DFT results

When Fe2CoNi (Pmmm) is calculated with GGA-PBEsol, the total magnetic moment per formula unit is 7.44 μB.

We ran HSE06 hybrid DFT on LaNa3O12Os2Si2 (Pn-3) and found that its total magnetic moment per formula unit is 0.00 μB.

We ran r2SCAN+rVV10 on FeCl2 (ferrous chloride) (P63/mmc) and found that its total magnetic moment per formula unit is 0.00 μB.

When Ba17Cr12HgS36 (P1) is calculated with HSE06 hybrid DFT (remark: the magnetic order is undecided), the total magnetic moment per formula unit is 0.00 μB.

We ran r2SCAN meta-GGA on Ba6P3Pt3Sr2 (R3) and found that its total magnetic moment per formula unit is 0.00 μB.

We ran r2SCAN meta-GGA on Fe3Ni (R-3m) and found that its total magnetic moment per formula unit is 9.06 μB.

When FeO5PZn (Cc) is calculated with r2SCAN+U, the total magnetic moment per formula unit is 0.00 μB.

When CoFe2Mn2 (C2/m) is calculated with r2SCAN meta-GGA (remark: another spin order may be lower), the total magnetic moment per formula unit is 9.88 μB.